First-principles data

1. KHfTi2O6 (P21): r2SCAN+U density 5.96 g/cm³, energy above competing phases 82 meV/atom
2. Cs2FeAlO4 (F-43m): r2SCAN+U density 4.70 g/cm³, energy above competing phases 30 meV/atom
3. Na5AgBiAs (P-6m2): r²SCAN density 4.08 g/cm³, energy above competing phases 48 meV/atom, cohesive energy 2.12 eV/atom, states at Fermi level 0.01 per eV per atom
4. W3Pt (P21/m): r²SCAN density 19.85 g/cm³, energy above competing phases 30 meV/atom, cohesive energy 7.50 eV/atom, states at Fermi level 0.48 per eV per atom